r²SCAN predicts that Cu at infinite dilution in Hf5MoN6 (space group C2/m) has a solution energy of Cu of 0.11 eV, a solution energy of Cu at the solubility limit of 0.11 eV, a ΔV_rel(Cu) of -0.8 Å³ and a heat of solution at saturation minus that from the element of 0.00 eV.
r²SCAN predicts that a dilute Cu solute in VFe3B4 (space group Pmm2) has a solution energy of Cu of 0.94 eV, a solution energy of Cu at the solubility limit of 0.94 eV, a ΔV_rel(Cu) of -0.4 Å³ and a heat of solution at saturation minus that from the element of 0.00 eV.
r²SCAN gives a dilute Cu solute in HfMo7 (space group C2/m) a solution energy of Cu of 1.38 eV, a solution energy of Cu at the solubility limit of 1.45 eV and a ΔV_rel(Cu) of -2.5 Å³.